At the DFT-HSE06 level, tin(IV) selenide (P21) shows a cell volume V of 415.3 Å³ and a number of formula units Z of 4.
According to DFT-r2SCAN, Ti2Ca3N6 (C2/m) has a volume of the unit cell of 301.0 Å³ and a number of atoms in the cell of 22.
At the CHGNet 0.3.0 (machine-learned potential) level, Sn2Pb3SeTe4 (Imm2) shows a unit cell volume of 668.1 Å³ and a number of atoms in the cell of 20.
According to PET-OMAD-S (machine-learned potential), MoVNb2 (C2) has a unit cell volume (Z = 2) of 126.7 Å³.
According to DFT-PBEsol, SrHfO2 (R3m) has a unit cell volume (hexagonal axes) of 218.7 Å³ and a number of formula units Z of 3.
At the DFT-r2SCAN level, Mo2VS4 (C2/m) shows a unit cell volume (Z = 2) of 231.4 Å³ and a volume per atom of 16.53 Å³.
At the DFT-r2SCAN level, Ag4Cs3Te3Cl (P-6m2) shows a unit cell volume (11 atoms) of 437.1 Å³.
At the DFT-r2SCAN level, CuZnP (C2) shows a unit cell volume of 186.5 Å³ and a number of formula units Z of 4.
According to DFT (LDA), gallium(II) selenide (C2/m) has a unit-cell volume of 559.8 Å³ and a number of formula units Z of 12.
At the DFT-r2SCAN level, V6Mo2Mn (C2/m) shows a volume of the unit cell (Z = 2) of 240.6 Å³ and a volume per atom of 13.37 Å³.
According to r²SCAN-L, Ru3WTa4 (I4/mmm) has a cell volume V of 258.7 Å³ and a number of atoms in the cell of 16.
At the DFT (LDA) level, antiperovskite AlLu3C shows a unit cell volume (5 atoms) of 99.12 Å³ and a volume per atom of 19.82 Å³.
According to DFT-r2SCAN, Ga4Ti2Dy (I4/mmm) has a conventional cell volume of 246.5 Å³ and a number of formula units Z of 2.
At the HSE06+D3 level, ordered Ga0.5Al0.5Se0.5S0.5 (P-3m1) shows a volume of the unit cell (8 atoms) of 187.2 Å³.
At the r²SCANh level, Ba2CdAs2 (Cmc21) shows a unit cell volume of 655.6 Å³, a number of atoms in the cell of 20 and a volume per atom of 32.78 Å³.
According to PET-OMat-S (machine-learned potential), Co2BO3F (R-3c) (remark: not the ground state) has a unit-cell volume (hexagonal axes) of 699.7 Å³ and a number of formula units Z of 6.
According to DFT-PBEsol, Co2Pt5Ni (I4/mmm) has a cell volume (Z = 2) of 216.7 Å³.
According to PET-OMat-S (machine-learned potential), RbPbRhF6 (F-43m) has a unit-cell volume of 564.3 Å³, a number of atoms in the cell of 36 and a volume per atom of 15.68 Å³.
At the PBE+D3(BJ) level, TaZrHfSe6 (Cm) shows a unit cell volume (18 atoms) of 412.9 Å³ and a volume per atom of 22.94 Å³.
At the DFT-r2SCAN level, Li2PtGa (F-43m) shows a volume of the unit cell (Z = 4) of 217.6 Å³ and a volume per atom of 13.60 Å³.
According to rVV10, C24H18N6 (P-1) has a unit cell volume (48 atoms) of 467.0 Å³ and a volume per atom of 9.730 Å³.
According to HSE12, ordered Cd0.25Mg0.75Te (Pmm2) has a unit cell volume (8 atoms) of 271.1 Å³.
According to MS-B86bl, AlNbTiN (P-6m2) has a volume of the conventional unit cell of 109.3 Å³ and a number of formula units Z of 2.
According to DFT-PBE, Al2Pd (Fm-3m) has a cell volume V of 209.9 Å³ and a number of formula units Z of 4.
According to SevenNet-0+D3(BJ) (machine-learned potential), Hf4O4TeS3 (Amm2) has a cell volume (24 atoms) of 375.7 Å³.
At the DFT-r2SCAN level, GaCuTeS (Cc) shows a unit cell volume (Z = 4) of 361.9 Å³.
According to DFT-PBEsol, HfNbTaTiC4 (P-1) has a unit cell volume of 176.2 Å³, a number of atoms in the cell of 16 and a volume per atom of 11.01 Å³.
According to MACE-MPA-0 (machine-learned potential), AlY2BN4 (Cm) has a cell volume of 214.9 Å³ and a number of atoms in the cell of 16.
At the DFT-r2SCAN level, NaYO2 (R-3m) shows a cell volume V (hexagonal axes) of 165.4 Å³ and a number of atoms in the cell of 12.
According to DFT-HSE06, 2H-ScCuO2 (P63/mmc) has a volume of the unit cell (8 atoms) of 103.0 Å³.
According to BEEF-vdW, CsHTe (P21/m) has a unit cell volume (Z = 2) of 260.5 Å³.
At the DFT-HSE06 level, AlCu3S4 (I-42m) shows a unit cell volume of 290.3 Å³ and a number of atoms in the cell of 16.